Simulation summary

CdGaSbTe [R3m], evaluated at temperature T = 300 K | r2SCAN+rVV10 | ω at 50% κph accumulation (100 nm grains): 50 cm-1 | ω at 90% κph accumulation (100 nm grains): 100 cm-1
BaYSi4N7 [P6_3mc], evaluated at temperature T = 300 K | r²SCAN | ω at 50% κph accumulation (100 nm grains): 95 cm-1 | ω at 90% κph accumulation (100 nm grains): 352 cm-1
LaIrO3 [Pnma], evaluated at temperature T = 600 K | r²SCAN | ω at 50% κph accumulation (100 nm grains): 73 cm-1 | ω at 90% κph accumulation (100 nm grains): 193 cm-1
La3CuSiSe7 [P6_3], evaluated at temperature T = 300 K | r2SCAN+rVV10 | ω at 50% κph accumulation (100 nm grains): 42 cm-1 | ω at 90% κph accumulation (100 nm grains): 95 cm-1
SrAl2TeO6 [C2/c], evaluated at temperature T = 600 K | r²SCAN | ω at 50% κph accumulation (100 nm grains): 68 cm-1 | ω at 90% κph accumulation (100 nm grains): 303 cm-1
Bi2Ge3Se6 [R3m], evaluated at temperature T = 300 K | r2SCAN+rVV10 | ω at 50% κph accumulation (100 nm grains): 53 cm-1 | ω at 90% κph accumulation (100 nm grains): 92 cm-1
Li2Ag2TiS4 [I-42m], evaluated at temperature T = 300 K | r²SCAN | ω at 50% κph accumulation (100 nm grains): 33 cm-1 | ω at 90% κph accumulation (100 nm grains): 124 cm-1
Ga4SiO8 [C2/m], evaluated at temperature T = 300 K | r²SCAN | ω at 50% κph accumulation (100 nm grains): 121 cm-1 | ω at 90% κph accumulation (100 nm grains): 267 cm-1
CuCrHfS4 [Imma], evaluated at temperature T = 300 K | r²SCAN | ω at 50% κph accumulation (100 nm grains): 55 cm-1 | ω at 90% κph accumulation (100 nm grains): 183 cm-1
double perovskite La2CoFeO6 [R-3], evaluated at temperature T = 300 K | r2SCAN+U | ω at 50% κph accumulation (100 nm grains): 99 cm-1 | ω at 90% κph accumulation (100 nm grains): 336 cm-1
FeB2 [Pnma], at 600 K | r²SCAN | ω at 50% κph accumulation (100 nm grains): 210 cm-1 | ω at 90% κph accumulation (100 nm grains): 354 cm-1
MnGa2O4 (manganese gallate) [I-4], evaluated at temperature T = 300 K | r2SCAN+U | ω at 50% κph accumulation (100 nm grains): 80 cm-1 | ω at 90% κph accumulation (100 nm grains): 173 cm-1